DFT results

## triclinic C3H14FInN2O6P2 in P-1, no. 2
r2SCAN+rVV10 results
2p-projected electron count per O site in the occupied bands: 5.0
centre of gravity of the occupied O 2p states with respect to the top of the valence band: -2.11 eV
2p-projected electron count per F site in the occupied bands: 5.6
centre of gravity of the occupied F 2p states with respect to the top of the valence band: -2.33 eV

## hexagonal ZnZr5As3 in P6_3/mcm, no. 193
r²SCAN results
4p-projected electron count per As site in the occupied bands: 3.7
arsenic 4p band centre (filled states only, Fermi level at zero): -4.06 eV

## monoclinic CuYb2Ge6 in C2/m, no. 12
r²SCAN results
4s-projected electron count per Ge site in the occupied bands: 1.3
germanium 4s band centre (filled states only, Fermi level at zero): -8.60 eV
4p-projected electron count per Ge site in the occupied bands: 2.7
germanium 4p band centre (filled states only, Fermi level at zero): -3.23 eV

## monoclinic LaAgTlCl5 in C2/c, no. 15
r2SCAN+rVV10 results
4f-projected electron count per La site in the occupied bands: 0.2
centre of gravity of the occupied La 4f states with respect to the top of the valence band: -1.72 eV
3p-projected electron count per Cl site in the occupied bands: 5.5
centre of gravity of the occupied Cl 3p states with respect to the top of the valence band: -2.18 eV